First-principles data

r²SCAN gives Ba3AgPb3 [C2/m] a unit cell volume (Z = 4) of 1050 Å³.
HSE12s gives intermetallic Sc₂PtPd [P4/mmm] a unit-cell volume (4 atoms) of 71.64 Å³ and a volume per atom of 17.91 Å³.
AM05 predicts that germanium ditelluride [P4₁2₁2] has a cell volume V of 399.0 Å³ and a number of atoms in the cell of 12.
SevenNet-0 (machine-learned potential) gives ordered Cs₀.₅Li₀.₅NbO₃ [R32] a unit cell volume (hexagonal axes) of 406.7 Å³ and a number of atoms in the cell of 30.
r²SCAN gives BaNi₂Ge₂ (barium nickel germanide) [I4/mmm] a unit cell volume (10 atoms) of 203.0 Å³.
rigid-ion Morse (force field) gives strontium orthogermanate [Ama2] a conventional cell volume (28 atoms) of 454.1 Å³ and a volume per atom of 16.22 Å³.
r²SCAN predicts that Ta₂NbMoP₄ (tantalum niobium molybdenum phosphide) [Pmm2] has a unit cell volume of 123.9 Å³ and a number of atoms in the cell of 8.
r²SCAN+D3(BJ) predicts that GaB₇N₈ [Imm2] has a volume of the unit cell of 311.3 Å³ and a number of atoms in the cell of 32.
B3LYP predicts that CsInTe2 [C2/c] has a cell volume (Z = 16) of 3055 Å³ and a volume per atom of 47.74 Å³.
r²SCAN+rVV10 gives La₂YSnN (lanthanum yttrium tin nitride) [P4/mmm] a cell volume of 124.8 Å³ and a number of atoms in the cell of 5.
HSE06 gives NaSiBO₄ [I-4] a conventional cell volume of 150.6 Å³ and a number of atoms in the cell of 14.
MACE-MPA-0 (machine-learned potential) predicts that SrSc₂TiO₆ (strontium scandium titanium oxide) [Pmc2₁] has a cell volume of 250.5 Å³ and a number of atoms in the cell of 20.
optB88-vdW predicts that InGa2BP4 [R3m] has a unit cell volume (hexagonal axes) of 475.7 Å³ and a number of formula units Z of 3.
r²SCAN0 predicts that scheelite-type sodium periodate has a unit cell volume of 327.6 Å³, a number of atoms in the cell of 24 and a volume per atom of 13.65 Å³.
r²SCAN gives Zr₂V₂C₃ (zirconium vanadium carbide) [R3m] a unit-cell volume (hexagonal axes, 21 atoms) of 257.9 Å³.
PBE predicts that Pb2ZrTiO6 [P4mm] has a volume of the unit cell of 143.7 Å³, a number of atoms in the cell of 10 and a volume per atom of 14.37 Å³.
PBEsol predicts that intermetallic BaCaCu₄In₂ [Pmm2] has a conventional cell volume of 165.4 Å³ and a number of formula units Z of 1.
r²SCAN+rVV10 predicts that Al₂SbP [P-4m2] has a cell volume of 97.76 Å³ and a number of formula units Z of 1.
r²SCAN gives Ti3GaH [Pm-3m] a volume of the unit cell of 65.55 Å³, a number of formula units Z of 1 and a volume per atom of 13.11 Å³.
r²SCAN predicts that HfTaSi (hafnium tantalum silicide) [P4/nmm] has a cell volume of 106.3 Å³ and a number of atoms in the cell of 6.
r²SCAN gives Ni2InSbO6 [R3] a unit cell volume (hexagonal axes) of 330.9 Å³, a number of atoms in the cell of 30 and a volume per atom of 11.03 Å³.
PET-MAD-S 1.6 (machine-learned potential) gives CsRbNa₂Be₂F₈ [P3] a cell volume V of 236.7 Å³, a number of formula units Z of 1 and a volume per atom of 16.91 Å³.
PET-MAD-S 1.6 (machine-learned potential) gives TaWC₂ (tantalum tungsten carbide) [Pmm2] a cell volume (4 atoms) of 44.06 Å³ and a volume per atom of 11.01 Å³.
r²SCAN+U gives Tl₂VO₄ (thallium vanadium oxide) [P-3m1] a volume of the unit cell of 232.5 Å³, a number of atoms in the cell of 14 and a volume per atom of 16.61 Å³.